Calculated properties

r2SCAN meta-GGA predicts that AgCl₈Li₂Pt [P1̄, #2] has a mean Bader charge (Li) of 0.92 e, a mean Bader charge (Ag) of 0.84 e, a mean Bader charge (Pt) of 1.10 e and a mean Bader charge (Cl) of -0.47 e.

r2SCAN meta-GGA gives the (001) facet of Al₂O₃ [Pna2₁, #33] (terminated by Al over O and, on the other side, terminated by Al over 3 O) a mean surface energy of 2.33 J/m² and a mean tensile surface stress averaged over directions of -4.2 N/m. Experimentally, Al2O3 (phase not stated) has a mean surface energy of 0.905 J/m² (face).

r2SCAN meta-GGA gives Al₆ScY [P6̄m2, #187] an interband ε2 (0.5 eV) of 49, an interband ε2 (0.75 eV) of 29, an interband ε2 (1 eV) of 32, an interband ε2 (1.25 eV) of 31, an interband ε2 (1.5 eV) of 30 and an interband ε2 (2 eV) of 29.

r²SCAN+U shifted to the HSE06 gap gives CoO₈Pu₂Zn [Cmmm, #65] an onset of direct absorption at 10 per μm of 1.99 eV and an efficiency of an ideal solar cell 0.5 μm thick by direct absorption of 21.7 %.

rVV10 predicts that TiSnPtTe6 [P3m1] has an energy of formation of -0.3 eV/atom.

r²SCAN+U predicts that FeO₈Rh₃Zn₂ [R3̄m, #166] has an energy above hull of 0.0 meV/atom and a density of 6.77 g/cm³.

r²SCAN+rVV10 with HSE06 band edges predicts that the Ga(010)–1L MoTe₂ interface (remark: this method failed a lab check: a barrier's change between two contacts, against spectra) has an electron barrier of 0.494 eV and a hole barrier of 0.882 eV.

r²SCAN+rVV10 with HSE06 band edges gives a P antisite on the In site in GaIn₇P₈ [F4̄3m, #216] (Wyck. 4a, frac. coords. 0 0 0, most defect-favoring growth limit) (remark: further charges may be stable) a formation energy with Fermi level at valence band top (charge +2) of -0.21 eV, a formation energy with Fermi level at valence band top (charge +1) of 0.70 eV and a formation energy with Fermi level at valence band top (charge 0) of 1.86 eV.

r²SCAN+U predicts that Cr₂Ge₃O₁₂Sr₃ garnet (T/K = 300) has a frequency below which heat is carried in 100 nm grains (50%) of 79 cm-1 and a frequency below which heat is carried in 100 nm grains (90%) of 195 cm-1.

r²SCAN+U predicts that VF2 [P42/mnm] has a largest spin moment within a sphere of 2.28 μB and a best other order less best altermagnet of -4.4 meV per magnetic atom.

r2SCAN meta-GGA gives α-PbO2-type F₂Mg a percent change of axes for 1 percent of volume (a) of 0.39, a percent change of axes for 1 percent of volume (b) of 0.31 and a percent change of axes for 1 percent of volume (c) of 0.30.

HSE06 hybrid DFT gives melilite-type Ba₂CdGe₂O₇ a computed least direct gap of 4.79 eV.